| crystal | space group | case | theory | remark | result |
|---|---|---|---|---|---|
| CaRu on amorphous Al2O3 | - | - | r2SCAN | a learned potential made the glass | vacuum work function of the electrode cleaved from the insulator 2.71 eV; unrelaxed Wad 2.08 J/m2 |
| Zr2Ni2Sn | Cmmm | (010) biaxial strain, ε = +1.5% | PBEsol | - | calculated Eg 0.00 eV |
| Sc2PtCuAl4 | Amm2 | - | r2SCAN | - | shear modulus 71.8 GPa; Young's modulus E 178 GPa; Poisson ratio (ν) 0.24; calculated density 5.65 g/cm^3; inverse volume compressibility 115 GPa; universal anisotropy index A^U 0.61 |
| Fe3Ge2O8 | P21/c | - | Boltzmann equation in r²SCAN+U | without scattering by spins | ratio of the largest to the smallest principal lattice thermal conductivity at 300 K in r2SCAN with a Hubbard U correction 1.2; lattice thermal conductivity along the least conductive direction at 300 K (r2SCAN+U) 6.00 W m-1 K-1; directionally averaged κL at 300 K (BTE, r2SCAN+U) 6.83 W m-1 K-1 |